First-principles data

| formula | space group | method | remark | net magnetisation [μB per formula unit] |
|---|---|---|---|---|
| Dy3 Ni1 Si2 | Pnma, #62 | r²SCAN | 4f moments left out; the magnetic order is undecided | 0.87 |